Calculated properties

* VTe₂, isolated sheet: HSEsol largest spin moment on one atom 1.362 μB
* InAlO₃ (space group Cm), neutral In vacancy (4-fold site), supercell of 30 atoms: r2SCAN (remark: doubtful) largest spin moment on one atom 0.728 μB